PdNi₃Au₃In₃ (P3m1) | SevenNet-l3i5 (machine-learned potential) | cell volume (10 atoms): 181.1 Å³
WRu3 (Pm-3m) | MACE-MPA-0 (machine-learned potential) | cell volume (4 atoms): 58.33 Å³
NiIrCl₅ (Fddd) | r²SCAN+U+rVV10 | cell volume: 2395 Å³ | number of formula units Z: 16 | volume per atom: 21.38 Å³
NiGaAl (F-43m) | r2SCAN | cell volume (Z = 4): 177.7 Å³
Mg2PtSn (P63/mmc) | PET-MAD-S 1.6 (machine-learned potential) | cell volume (8 atoms): 156.1 Å³ | volume per atom: 19.51 Å³
Ta5Co2B12 (Immm) | r2SCAN | cell volume (38 atoms): 336.3 Å³
diamond cubic Si | PBE | cell volume (8 atoms): 163.5 Å³ | volume per atom: 20.44 Å³
TiZrW2N4 (Amm2) | AM05 | cell volume: 164.2 Å³ | number of formula units Z: 2
Ca₂SbVO₆ (I4/m) | PBE | cell volume: 241.5 Å³ | number of formula units Z: 2
CrC₆O₆ (Pnma) | optB86b-vdW | cell volume (Z = 4): 773.2 Å³
ordered Mg₀.₅Zn₀.₅F₂ (I4̄m2) | r2SCAN | cell volume: 148.6 Å³ | number of atoms in the cell: 12
ordered In₀.₆Al₀.₄P (C2/m) | r2SCAN | cell volume: 377.7 Å³ | number of atoms in the cell: 20 | volume per atom: 18.88 Å³
NbW2MoSe8 (Pmm2) | GFN1-xTB (tight binding) | cell volume: 224.0 Å³ | number of formula units Z: 1
InAlAsBi (R3m) | SevenNet-l3i5 (machine-learned potential) | cell volume (hexagonal axes, 12 atoms): 383.0 Å³
FeCo₅ (Cmmm) | HISS | cell volume: 143.7 Å³ | number of atoms in the cell: 12 | volume per atom: 11.97 Å³
Nb₃Co (Fm3̄m) | optB88-vdW | cell volume: 255.6 Å³ | number of formula units Z: 4
Tb₂Fe₃MnGe₄ (P4̄m2) | PBE | cell volume (Z = 1): 163.8 Å³
Ca₂LaTaO₆ (R3̄) | r²SCAN-L | cell volume (hexagonal axes): 434.3 Å³ | number of atoms in the cell: 30 | volume per atom: 14.48 Å³
Ag₃Te₂ (P4mm) | MS1 | cell volume: 121.6 Å³ | number of formula units Z: 1 | volume per atom: 24.33 Å³
CaTa₂N₄ (Pnma) | r2SCAN | cell volume (Z = 4): 332.1 Å³
In7GaSe5S3 (Pm) | r²SCAN+D3(BJ) | cell volume (16 atoms): 445.1 Å³
NaRb₂TlCl₆ (R3̄) | HISS | cell volume (hexagonal axes): 878.6 Å³ | number of atoms in the cell: 30 | volume per atom: 29.29 Å³
Ga₃InS₆ (R3) | WC | cell volume (hexagonal axes): 571.7 Å³ | number of formula units Z: 3
VCuAl (P4/nmm) | r2SCAN | cell volume: 79.34 Å³ | number of atoms in the cell: 6 | volume per atom: 13.22 Å³